Computed values

tetragonal Pt3Al (P4/mbm) / DFT-PBEsol / unit cell volume 232.8 Å³ / number of atoms in the cell 16
BaTa2O6 (P-31m) / DFT-r2SCAN / unit cell volume 140.9 Å³ / number of formula units Z 1
Bi2RuFeO6 (P4/mmm) / SevenNet-0 (machine-learned potential) / unit cell volume 124.8 Å³ / number of formula units Z 1 / volume per atom 12.48 Å³
K2MnI6 (Fm-3m) / SevenNet-l3i5 (machine-learned potential) / unit cell volume 1410 Å³ / number of atoms in the cell 36 / volume per atom 39.16 Å³
Pb4BiO4(PO4) (P-1) / r2SCAN+rVV10 / unit cell volume 463.4 Å³ / number of atoms in the cell 28
Sr2CaTi3O9 (P4/mmm) / rigid-ion Morse (force field) / unit cell volume (15 atoms) 177.7 Å³
Zr3TiN (C2/m) / DFT-r2SCAN / unit cell volume 366.4 Å³ / number of formula units Z 4 / volume per atom 18.32 Å³
Ni2In (Fd-3m) / DFT-r2SCAN / unit cell volume (Z = 8) 325.5 Å³